Within r2SCAN+U, Y2CoGeO6 in P2_1/c is found to have a shear modulus of elasticity of 84.4 GPa, a modulus of elasticity in tension of 221 GPa, a lateral contraction ratio ν of 0.31, a crystallographic density D_x of 6.08 g/cm^3, an incompressibility K of 189 GPa and an elastic anisotropy (universal index) of 0.23. SrIr2SnSb in P4/nmm was studied in r2SCAN, where its shear modulus of elasticity equals 40.9 GPa, its modulus of elasticity in tension equals 110 GPa, its lateral contraction ratio ν equals 0.35, its crystallographic density D_x equals 10.8 g/cm^3, its incompressibility K equals 120 GPa and its elastic anisotropy (universal index) equals 0.12.